Calculated properties

NbAl2Co in Fmmm by MACE-MPA-0 (machine-learned potential) => cell volume (Z = 4) 237.1 Å³
orthorhombic In3Ga2P4As in Imm2 by SevenNet-0 (machine-learned potential) => cell volume 491.5 Å³, number of formula units Z 2
CrMn7BeAl3B8 in Pmm2 by r2SCAN => cell volume 185.2 Å³, number of formula units Z 1
tetragonal Pb2HfMnO6 in P4mm by PBE+U => cell volume 132.4 Å³, number of atoms in the cell 10
orthorhombic MnGa3 in Fmmm by SevenNet-0 (machine-learned potential) => cell volume 246.7 Å³, number of formula units Z 4
orthorhombic TiNb2O4 in Amm2 by r2SCAN+U => cell volume (Z = 16) 1342 Å³
orthorhombic Au2MgSiS4 in Pmn21 by vdW-DF2 => cell volume 385.9 Å³, number of atoms in the cell 16
monoclinic FeCo4Ni3 in Pm by PET-OMat-S (machine-learned potential) => cell volume (Z = 1) 87.34 Å³, volume per atom 10.92 Å³
tetragonal Hf6CoIn in P4/mmm by r2SCAN => cell volume 164.4 Å³, number of formula units Z 1
orthorhombic AlB5Sb6 in Amm2 by PBE+D3(BJ) => cell volume 551.1 Å³, number of formula units Z 2
trigonal NaLiPbPt2Ir4B7N7Te12 in P3 by r2SCAN+rVV10 => cell volume (35 atoms) 692.3 Å³
tetragonal WSi in P4/nmm by PBEsol => cell volume 55.62 Å³, number of atoms in the cell 4
hexagonal diamond Si by LDA => cell volume 78.22 Å³, number of atoms in the cell 4, volume per atom 19.56 Å³
orthorhombic BaB2Se4 in Cccm by r2SCAN+rVV10 => cell volume (Z = 4) 681.0 Å³
hexagonal Zr3Si3N8 in P-6 by MACE-MPA-0 (machine-learned potential) => cell volume (Z = 1) 189.6 Å³
trigonal NaCu6Rh9O18 in P31m by r2SCAN => cell volume (Z = 1) 415.1 Å³